{"formula": "rhombohedral caesium hexachloroniobate(V)", "sg": "R-3m", "xc": "PBEsol", "lowest optical-branch frequency at the BZ center (negative for an imaginary mode) [cm^-1]": -28.31, "mean high-frequency relative permittivity": 3.448, "mean long-wavelength refractive index": 1.857, "birefringence (ne − no)": -0.032}
{"formula": "trigonal Al4NP2Sb", "sg": "P3m1", "xc": "PBEsol", "lowest optical-branch frequency at the BZ center (negative for an imaginary mode) [cm^-1]": 43.77}
{"formula": "rhombohedral WSSe", "sg": "R3m", "case": "ε_biax = +1.5% in the (0001) plane, all other strains zero", "xc": "rev-vdW-DF2", "lowest optical-branch frequency at the BZ center (negative for an imaginary mode) [cm^-1]": 197.0}
{"formula": "orthorhombic CuAsSe", "sg": "Pnma", "xc": "r2SCAN", "lowest optical-branch frequency at the BZ center (negative for an imaginary mode) [cm^-1]": 37.74, "orientation-averaged phonon thermal conductivity at room temperature [W m⁻¹ K⁻¹]": 7.032, "directionally averaged lattice thermal conductivity at room temperature without isotope scattering [W m⁻¹ K⁻¹]": 7.101}
{"formula": "Y2NiAg", "sg": "Amm2", "case": "+6.75% shear strain between [001] and [100]", "xc": "HSE06", "lowest optical-branch frequency at the BZ center (negative for an imaginary mode) [cm^-1]": 82.71}
{"formula": "trigonal NaLi2IrH6", "sg": "P-3m1", "xc": "SG4", "lowest optical-branch frequency at the BZ center (negative for an imaginary mode) [cm^-1]": -316.6, "mean high-frequency relative permittivity": 3.129, "mean long-wavelength refractive index": 1.769, "birefringence (ne − no)": -0.213}
{"formula": "triclinic Cu4Zn2Si2Se5S3", "sg": "P1", "case": "shear strain of +2.25% between the [001] and [100] directions", "xc": "PBEsol", "lowest optical-branch frequency at the BZ center (negative for an imaginary mode) [cm^-1]": 51.54}
{"formula": "orthorhombic InAl3P4", "sg": "Amm2", "xc": "PBEsol", "lowest optical-branch frequency at the BZ center (negative for an imaginary mode) [cm^-1]": 63.53, "orientation-averaged phonon thermal conductivity at room temperature [W m⁻¹ K⁻¹]": 30.21, "directionally averaged lattice thermal conductivity at room temperature without isotope scattering [W m⁻¹ K⁻¹]": 30.27}
{"formula": "TiZrGe", "sg": "Pmm2", "xc": "SevenNet-0 (machine-learned potential)", "lowest optical-branch frequency at the BZ center (negative for an imaginary mode) [cm^-1]": 101.2}
{"formula": "BaMgHg2Al2", "sg": "P-3m1", "case": "on the lattice of BaMgAu2Al2", "xc": "PBEsol", "lowest optical-branch frequency at the BZ center (negative for an imaginary mode) [cm^-1]": 52.11}
{"formula": "orthorhombic NiSbAs", "sg": "Pmn2_1", "xc": "PET-OMat-S (machine-learned potential)", "lowest optical-branch frequency at the BZ center (negative for an imaginary mode) [cm^-1]": 92.94}
{"formula": "RbAg2RhF6", "sg": "R-3", "xc": "r2SCAN", "lowest optical-branch frequency at the BZ center (negative for an imaginary mode) [cm^-1]": 61.01, "mean high-frequency relative permittivity": 2.829, "mean long-wavelength refractive index": 1.682, "birefringence (ne − no)": -0.016}
{"formula": "Hg3Ag", "sg": "Cmmm", "xc": "HSE06", "lowest optical-branch frequency at the BZ center (negative for an imaginary mode) [cm^-1]": 28.24}
{"formula": "orthorhombic Au4InSn3", "sg": "Pmm2", "xc": "PET-MAD-S 1.6 (machine-learned potential)", "lowest optical-branch frequency at the BZ center (negative for an imaginary mode) [cm^-1]": 37.92}
{"formula": "tetragonal W5Mo4", "sg": "I4/mmm", "case": "-2% isotropic strain within the (100) plane", "xc": "PET-OMAD-S (machine-learned potential)", "lowest optical-branch frequency at the BZ center (negative for an imaginary mode) [cm^-1]": 121.8}
{"formula": "tetragonal ScPd2Cu", "sg": "P4/mmm", "xc": "HSE06", "lowest optical-branch frequency at the BZ center (negative for an imaginary mode) [cm^-1]": 137.1}